We ran r2SCAN+rVV10 on Mn2LaBaSe5 (space group P4/mmm, No. 123) and found that its net magnetization is 0.00 μB/atom.

When InHgBa (space group Imm2, No. 44) is calculated with r2SCAN meta-GGA, the net magnetization is 0.00 μB/atom.

We ran DFT-LDA on CoV (space group Pm-3m, No. 221) and found that its net magnetization is 0.80 μB/atom.

We ran r2SCAN+rVV10 on B33 PtHf (space group Cmcm, No. 63) and found that its net magnetization is 0.00 μB/atom.

When a Co3Mn2Si(010) slab (space group Cmmm, No. 65) (17.9 Å thick film) is calculated with r2SCAN meta-GGA, the net magnetization is 1.62 μB/atom.

When Tl3Pu (space group Pm-3m, No. 221) is calculated with HSE06 hybrid DFT, the net magnetization is 0.00 μB/atom.

When UNiCsTe3 (space group Cmcm, No. 63) is calculated with r2SCAN+rVV10, the net magnetization is 0.00 μB/atom.

When Sc2Ca3Ge3O12 (space group Ia-3d, No. 230) is calculated with r2SCAN meta-GGA, the net magnetization is 0.00 μB/atom.

We ran DFT-LDA on Ni5Fe4 (space group I4/mmm, No. 139) and found that its net magnetization is 1.50 μB/atom.

We ran r2SCAN+rVV10 on LiNpICl4 (space group C2/m) and found that its net magnetization is 0.00 μB/atom.

We ran r2SCAN+U on MnGaF5 (space group Immm) and found that its net magnetization is 0.00 μB/atom.

When Sn5MnCo4Cu10S20 (space group I-4, No. 82) is calculated with r2SCAN meta-GGA, the net magnetization is 0.00 μB/atom.